formula, symmetry, functional, result
cubic V2HfO7, No. 205, DFT (r2SCAN), energy above the ground-state hull 0.0 meV atom⁻¹; energy of cohesion 6.48 eV atom⁻¹; ρ_calc 3.73 g/cm3; E_form (SOC) -2.915 eV atom⁻¹
K2U(BO3)2, R-3m, r²SCAN+U, energy above the ground-state hull 19 meV atom⁻¹; ρ_calc 4.60 g/cm3
orthorhombic strontium scandium gallium selenide Sr2ScGaSe5, No. 36, r²SCAN+rVV10, energy above the ground-state hull 8 meV atom⁻¹; energy of cohesion 4.57 eV atom⁻¹; ρ_calc 4.94 g/cm3
monoclinic HgPbBaO2Br2, No. 8, r²SCAN+rVV10, energy above the ground-state hull 0.0 meV atom⁻¹; energy of cohesion 3.75 eV atom⁻¹; ρ_calc 7.13 g/cm3; E_form (SOC) -1.610 eV atom⁻¹